First-principles data

Compound; Space group; System; Method; off-diagonal share of the lattice thermal conductivity at room temperature in an MLIP-based BTE calculation [%]; Fractional four-phonon scattering rate Γ4/Γ_tot of heat-carrying phonons at room temperature from the Boltzmann transport equation (BTE) using an ML interatomic potential [%]; Phonon MFP at 50% of cumulative κL at room temperature from the Boltzmann transport equation with an MLIP [nm]
BaSb2O6; P-31m, no. 162; temperature: 300; Boltzmann equation in PET-MAD, on a structure that the potential relaxed and DFT didn't; 3; 7; 21.7